We ran r2SCAN+rVV10 on Mn4SnTe5 in I4/mmm and found that its cell volume per atom is 29.8 Å3/atom.
We ran PBE on orthorhombic ordered Mg0.25Cd0.75Te in No. 38 (remark: doubtful) and found that its average ε∞ is 7.907 and its directionally averaged long-wavelength refractive index is 2.812.
We ran r2SCAN on BaAl2S4 in P3121 and found that its net magnetic moment μ is 0.00 μB/atom.
We ran r2SCAN+rVV10 on BaSc2Te4 in Pnma and found that its heat of formation is -1.66 eV/atom.
We ran PBEsol on tetragonal zirconium trialuminide and found that its near-Fermi-level density of states (DOS, window half-width ≈ 0.2 eV) is 0.268 states/eV per atom.
When the monoclinic HfCoNiSi2(010) surface in No. 12 (7.4-Å-thick slab) is calculated with WC, the near-Fermi-level density of states (DOS, window half-width ≈ 0.2 eV) is 0.999 states/eV per atom.
When rhombohedral RbCdScTe3 in No. 166 is calculated with r2SCAN, the net magnetic moment μ is 0.00 μB/atom.
When RbFeIBr2 in Cm is calculated with r2SCAN, the cell volume per atom is 41.9 Å3/atom.
When tetragonal ordered Mg0.5Hg0.5S in No. 115 is calculated with HSE06, the theoretical min. direct gap is 2.095 eV.
When monoclinic CrPSe3 in No. 12 is calculated with r2SCAN+rVV10, the net magnetic moment μ is 0.65 μB/atom.
When hexagonal CsRb2 in No. 194 is calculated with r2SCAN, the density is 1.61 g/cm³, the E_hull (compound itself excluded from the hull) is 5 meV/atom, the energy of cohesion is 0.72 eV/atom and the density of states at the Fermi level is 0.97 per eV per atom.
When wurtzite beryllium monosulfide is calculated with PBEsol, the theoretical band gap Eg is 3.45 eV. As measured, BeS (F-43m) has a band gap of 5.5 eV.